| compound | symmetry | system | method | result |
|---|---|---|---|---|
| barium uranate | Pbcm, #57 | (102) slab, top layer O, then O and 2 O | DFT (r2SCAN) | Δz of surface O (positive away from the slab center) -0.14 Å |
| ScMgNi | Cmcm, #63 | (010) slab, top layer Mg, then Sc | DFT (r2SCAN) | Δz of surface Mg (positive away from the slab center) -0.05 Å |